cubic YbMgNiH₄ [#198]; r²SCAN; frequency ω of the strongest infrared-active mode: 1495 cm⁻¹; integrated intensity of the strongest infrared absorption band: 1384 km/mol; total IR intensity: 4962 km/mol; highest polar LO phonon frequency: 1587 cm⁻¹